First-principles data

At the MACE-MPA-0 (machine-learned potential) level, monoclinic HgLi$_2$SiS$_3$Se (Cm) shows an E$_{form}$ of -0.81 eV per atom.
At the DFT-r2SCAN level, orthorhombic In$_2$GeS$_4$ (Pnma) (at 600 K) shows a frequency ω at which the normalized cumulative κ$_L$ of 100 nm grains reaches 50% of 46 cm^-1 and a frequency ω at which the normalized cumulative κ$_L$ of 100 nm grains reaches 90% of 105 cm^-1.